FeC2N2S2 [C2/m]; DFT-LDA (remark: not the ground state); total spin moment 4.00 μB per formula unit
CrVO4-type GaPO₄; DFT (r2SCAN); net moment 0.00 μB/formula unit
Co3Al [Fm-3m]; DFT-LDA; magnetic moment per formula unit 3.51 μB
MnZn₃SeTe₃ [#38]; BLYP (remark: another spin order may be lower); total magnetic moment 5.00 μB per formula unit
Cs₂Ag₂ZrSe₄ [#21]; HSEsol; net magnetic moment 0.00 μB/formula unit
Ni₂BeSi₂ [#164]; DFT (r2SCAN); total magnetic moment 0.00 μB per formula unit
CuZn₂Ta₂N₅ [#36]; DFT (r2SCAN); magnetic moment per formula unit 0.00 μB
MgFePd6 [Cmmm]; DFT (PBEsol) (remark: another spin order may be lower); total spin moment 4.42 μB/formula unit
Cs₂CdBr₄ [#62]; DFT (r2SCAN); total spin moment 0.00 μB per formula unit
Ge₂VSe₄ [#166]; r2SCAN+rVV10; total magnetic moment per formula unit 0.00 μB
V₂Ni [#136]; DFT (r2SCAN); total magnetization 0.4 μB per formula unit
RbBiSiS₄ [#14]; DFT (r2SCAN); total magnetization 0.00 μB per formula unit